First-principles data

With LDA, we obtain for Cd2SSe [P3m1, #156] a unit cell volume of 103.8 Å³ and a number of formula units Z of 1.
With r²SCAN, we obtain for ZnPtSr2 [Amm2, #38] a unit cell volume (Z = 2) of 229.1 Å³.